Calculated properties

Crystal & Symmetry & Functional & Result \\
\hline
CdI2-type MgCl₂ & - & r2SCAN+rVV10 & volume of the conventional unit cell 66.24 Å³; number of formula units Z 1 \\
Y3Zn2Si4 & C2/m & DFT (PBEsol) & volume of the conventional unit cell (18 atoms) 334.5 Å³ \\
Mo₂Si & I4/mcm & PET-OMAD-S (machine-learned potential) & volume of the conventional unit cell (12 atoms) 170.4 Å³ \\
MgAsP & C222 & MACE-MPA-0 (machine-learned potential) & volume of the conventional unit cell 546.8 Å³; number of atoms in the cell 24 \\